{"formula": "TaV3C4", "sg": "Pm-3m, cubic", "xc": "PBE", "volume of the conventional unit cell (Z = 1) [Å³]": 77.26}
{"formula": "ordered LaCuSn0.5Ge0.5", "sg": "P-6m2, hexagonal", "xc": "r2SCAN", "volume of the conventional unit cell (6 atoms) [Å³]": 141.9}